First-principles data

MgMnInO4 in P4122 by r2SCAN+U => average on-site IFC (Mg) 166 N/m, average on-site IFC (Mn) 311 N/m, average on-site IFC (In) 296 N/m, average on-site IFC (O) 191 N/m
NaAl(CO₃)(OH)₂ in #74 by r2SCAN => average on-site IFC (Na) 49 N/m, average on-site IFC (Al) 364 N/m, average on-site IFC (H) 253 N/m, average on-site IFC (C) 912 N/m, average on-site IFC (O) 425 N/m
As₃Ga₅S₃ in #25 by r2SCAN => average on-site IFC (Ga) 166 N/m, average on-site IFC (As) 196 N/m, average on-site IFC (S) 134 N/m
Aurivillius-phase SrBi2Ta2O9 in Cmc21 by r2SCAN => average on-site IFC (Sr) 124 N/m, average on-site IFC (Bi) 186 N/m, average on-site IFC (Ta) 500 N/m, average on-site IFC (O) 194 N/m
Bi₂MnS₄ in #227 by r2SCAN+rVV10 => average on-site IFC (Bi) 102 N/m, average on-site IFC (Mn) 88 N/m, average on-site IFC (S) 86 N/m
F₈MoSn₂ in #2 by r2SCAN+U+rVV10 => average on-site IFC (Sn) 142 N/m, average on-site IFC (Mo) 572 N/m, average on-site IFC (F) 111 N/m
Co₄Nb₂O₉ in #165 by r2SCAN+U => average on-site IFC (Co) 161 N/m, average on-site IFC (Nb) 474 N/m, average on-site IFC (O) 197 N/m
BaCO₃ in #160 by r2SCAN => average on-site IFC (Ba) 101 N/m, average on-site IFC (C) 878 N/m, average on-site IFC (O) 368 N/m
L10 MnPd in P4/mmm by r2SCAN => average on-site IFC (Mn) 116 N/m, average on-site IFC (Pd) 134 N/m
CdLaOSb in #129 by r2SCAN => average on-site IFC (La) 133 N/m, average on-site IFC (Cd) 71 N/m, average on-site IFC (Sb) 95 N/m, average on-site IFC (O) 99 N/m
α-GaLiO₂ in #166 by r2SCAN => average on-site IFC (Li) 50 N/m, average on-site IFC (Ga) 303 N/m, average on-site IFC (O) 206 N/m
KAl(BH4)4 in Fddd by r2SCAN => average on-site IFC (K) 22 N/m, average on-site IFC (Al) 234 N/m, average on-site IFC (B) 513 N/m, average on-site IFC (H) 146 N/m
AgS₂Y in #156 by r2SCAN => average on-site IFC (Ag) 38 N/m, average on-site IFC (Y) 126 N/m, average on-site IFC (S) 110 N/m
NNaSn in #186 by r2SCAN+rVV10 => average on-site IFC (Na) 49 N/m, average on-site IFC (Sn) 205 N/m, average on-site IFC (N) 170 N/m
antifluorite Rb₂Se by r2SCAN+rVV10 => average on-site IFC (Rb) 28 N/m, average on-site IFC (Se) 43 N/m
Au₇IP₁₀ in #162 by r2SCAN => average on-site IFC (Au) 104 N/m, average on-site IFC (P) 240 N/m, average on-site IFC (I) 32 N/m